Computed values

When Ag4Ir6O19 in Imm2 is calculated with r²SCAN, the theoretical density is 7.79 g/cm3 and the E_coh per atom is 4.30 eV per atom.
We ran r²SCAN on PtIr2O6 in P21/c and found that its theoretical density is 11.66 g/cm3, its formation energy with respect to competing phases is 15 meV atom⁻¹, its E_coh per atom is 4.93 eV per atom and its electronic density of states at the Fermi level N(EF) is 0.36 per eV per atom.
We ran r2SCAN+rVV10 on In0.9Zn0.1O1.45 glass (remark: a learned potential made the glass) and found that its density (d) is 6.667 g/cm3, its Young's modulus is 93.344 GPa, its average cation CN is 5.450, its mean bond distance is 2.144 Å and its formation energy per atom (E_form) is -1.744 eV per atom.
We ran r2SCAN+rVV10 on MgSiAsP in I212121, orthorhombic and found that its theoretical density is 3.00 g/cm3, its formation energy with respect to competing phases is 4 meV atom⁻¹ and its E_coh per atom is 3.77 eV per atom.
We ran r2SCAN+rVV10 on Th3FeI3 in P21/m, monoclinic and found that its theoretical density is 8.10 g/cm3.
When Zn5Cu5Li2 in P3m1, trigonal is calculated with r²SCAN, the theoretical density is 7.30 g/cm3, the formation energy with respect to competing phases is 19 meV atom⁻¹, the E_coh per atom is 2.62 eV per atom and the electronic density of states at the Fermi level N(EF) is 0.27 per eV per atom.
When RuYLa2 in Pnma, orthorhombic is calculated with r²SCAN, the theoretical density is 6.58 g/cm3.
We ran r2SCAN+rVV10 on In0.46Sn0.31Si0.17Ge0.06O1.77 glass (remark: a learned potential made the glass) and found that its mass per unit volume is 5.85 g/cm3.
We ran r²SCAN on Sn4C3O in Cmmm, orthorhombic and found that its theoretical density is 7.833 g/cm3, its ⟨dNN⟩ is 2.372 Å, its a is 6.826 Å, its b is 9.576 Å, its c-axis lattice parameter is 3.418 Å and its average Sn-site bond length (6 nearest neighbors) is 2.409 Å.
We ran r²SCAN on La5Ga2Sn in I4/mcm and found that its theoretical density is 6.32 g/cm3.
When Zr0.68Ta0.22Al0.1O2.06 glass is calculated with r2SCAN+rVV10 (remark: a learned potential made the glass), the density (d) is 6.113 g/cm3, the Young's modulus is 136.192 GPa, the average cation CN is 6.356, the mean bond distance is 2.082 Å and the formation energy per atom (E_form) is -3.472 eV per atom.
We ran r²SCAN on lacunar spinel Nb4GaSe8 and found that its theoretical density is 6.17 g/cm3.